r2SCAN with HSE06 band edges gives an interstitial Al atom in α-Si₃N₄ a zero-phonon line for electron capture in charge state +2 of 3.44 eV, a peak emission energy Eem for electron capture at charge +2 (if radiative) of 2.33 eV and a spectral width of the emission at T = 300 K (e⁻ capture, initial q = +2) of 0.67 eV.